Computed values

r2SCAN+U+rVV10 predicts that Cs3Ti2Br9 (Cmc21) has a vibrational entropy (50 K) of 153 J/(mol K), a vibrational entropy (100 K) of 322 J/(mol K), a vibrational entropy (200 K) of 535 J/(mol K), a vibrational entropy (298 K) of 669 J/(mol K), a vibrational entropy (600 K) of 909 J/(mol K) and a vibrational entropy (1000 K) of 1086 J/(mol K). PBEsol+DMFT gives LaTi2Si2N (I4/mmm) an electronic heat capacity coefficient γ of 15.648 mJ/(mol K²). Experimentally, MgS (cubic, Fm-3m) has a standard entropy of 50.3 J/(mol K) (298 K). r2SCAN predicts that MgS (R3m) has a vibrational entropy (50 K) of 3.6 J/(mol K), a vibrational entropy (100 K) of 13.2 J/(mol K), a vibrational entropy (200 K) of 33.8 J/(mol K), a vibrational entropy (298 K) of 50.2 J/(mol K), a vibrational entropy (600 K) of 82.6 J/(mol K) and a vibrational entropy (1000 K) of 107.6 J/(mol K). r2SCAN gives Gd2Co3Ge5 (C2/c) an energy above hull of 0.0 meV/atom, a cohesive energy of 4.68 eV/atom, a states at Fermi level of 0.32 per eV per atom, an unenhanced Sommerfeld coefficient of 7.5 mJ/(mol K²) and a density of 8.72 g/cm³. PBEsol+DMFT gives SrRu2GeAs (I4mm) (biaxially strained by +1% in the (001) plane) an electronic heat capacity coefficient γ of 6.130 mJ/(mol K²). a learned potential, quasi-harmonic to first order, at constant pressure, on a structure that the potential relaxed and DFT didn't gives CaOs6Si4 (P-6m2) a heat capacity at constant pressure at 300 K by a learned potential of 250 J/(mol K). r2SCAN gives LiLaNiP2 (P4/nmm) an energy above hull of 22 meV/atom, a cohesive energy of 4.53 eV/atom, a states at Fermi level of 0.25 per eV per atom, an unenhanced Sommerfeld coefficient of 3.00 mJ/(mol K²) and a density of 5.23 g/cm³. a learned potential, harmonic, on a structure that the potential relaxed and DFT didn't predicts that CrHf2Ge2TaN8 (P2221) has a ratio of the lowest phonon gap's upper edge to its lower (1 if there is no gap) by a learned potential of 1, a zero-point energy by a learned potential of 74.4 meV per atom and a vibrational entropy at 298 K by a learned potential of 245 J/(mol K).